We ran r²SCAN on Sn2GeSiO8 (P2/m) and found that its unit cell volume is 123.1 Å³ and its number of atoms in the cell is 12. We ran DFT-LDA on Ba2BiI (R-3m) and found that its volume of the unit cell (hexagonal axes) is 516.5 Å³ and its number of atoms in the cell is 12. We ran rigid-ion Morse (force field) on Mg4SnSiO8 (P3m1) and found that its cell volume V is 163.2 Å³ and its number of formula units Z is 1. We ran r2SCAN+rVV10 on W3Si6C6N14 (P-62m) and found that its unit-cell volume is 285.1 Å³ and its number of formula units Z is 1. When CoZnS2 (Cm) is calculated with GGA-PBE, the conventional cell volume (8 atoms) is 153.5 Å³. When Na2AgTlCl6 (R3) is calculated with GAM, the volume of the unit cell (hexagonal axes) is 806.0 Å³, the number of atoms in the cell is 30 and the volume per atom is 26.87 Å³. We ran r²SCAN on ZrTi15O32 (I-4m2) and found that its conventional cell volume is 1112 Å³ and its number of formula units Z is 2. When SrAu4Zn2 (I4/mmm) is calculated with r²SCAN, the unit cell volume (14 atoms) is 267.1 Å³. When In2NP (R-3m) is calculated with DFT-LDA, the volume of the conventional unit cell (hexagonal axes) is 193.4 Å³ and the number of atoms in the cell is 12. When CsTaCl6 (C2/m) is calculated with r²SCAN, the cell volume V is 533.6 Å³ and the number of atoms in the cell is 16. When InAl2P3 (Imm2) is calculated with GGA-PBEsol, the unit cell volume is 263.2 Å³ and the number of atoms in the cell is 12. When Li4HF3 (Pm-3m) is calculated with GGA-PBEsol, the volume of the conventional unit cell is 64.46 Å³ and the number of atoms in the cell is 8. When LiAg2PS4 (I-42m) is calculated with GGA-PBEsol, the unit cell volume (16 atoms) is 328.6 Å³. We ran r²SCAN on Ga4NP2As (P3m1) and found that its cell volume V (8 atoms) is 148.5 Å³ and its volume per atom is 18.56 Å³. When HfTi2Cr2N5 (R-3m) is calculated with GGA-PBEsol (remark: not the ground state), the cell volume (hexagonal axes, Z = 3) is 280.7 Å³ and the volume per atom is 9.356 Å³. We ran r2SCAN+rVV10 on Cd2TeSe (I-42d) and found that its cell volume (16 atoms) is 502.1 Å³. When Pt2Ni2GeSi3 (Pm) is calculated with GGA-PBE, the unit-cell volume (8 atoms) is 113.4 Å³. When C15 ZrCo2 (Fd-3m) is calculated with MACE-MPA-0 (machine-learned potential), the cell volume (Z = 8) is 333.3 Å³ and the volume per atom is 13.89 Å³. When SnSiO4 (I-4) is calculated with MACE-MPA-0+D3(BJ) (machine-learned potential), the unit cell volume (12 atoms) is 213.1 Å³. When BaVO3 (P-3m1) is calculated with r²SCAN, the unit cell volume is 320.2 Å³ and the number of atoms in the cell is 25. When (SeCl3)(SO3Cl) (P-3) is calculated with r²SCAN, the volume of the conventional unit cell is 428.6 Å³, the number of atoms in the cell is 18 and the volume per atom is 23.81 Å³. When In2AlSb3 (Imm2) is calculated with GGA-PBEsol, the unit-cell volume (12 atoms) is 391.6 Å³. We ran r²SCAN on GaN (P42/mnm) and found that its conventional cell volume (Z = 4) is 95.52 Å³ and its volume per atom is 11.94 Å³. When As8Te9 (R-3m) is calculated with PBE+D3(BJ), the unit cell volume (hexagonal axes, Z = 3) is 1330 Å³.